CdCoY2C [P4/mmm] | r²SCAN | resistivity × MFP, worst axis 23.7 ×10⁻¹⁶ Ω m²
Mn$_{4}$TaHf [P$\bar{3}$m1] | r²SCAN | resistivity × MFP, worst axis 42.6 ×10⁻¹⁶ Ω m²
Ga$_{2}$AgLa [Pnma] | r²SCAN | resistivity × MFP, worst axis 185 ×10⁻¹⁶ Ω m²
CrMo$_{7}$ [R$\bar{3}$m] | r²SCAN | resistivity × MFP, worst axis 16.6 ×10⁻¹⁶ Ω m²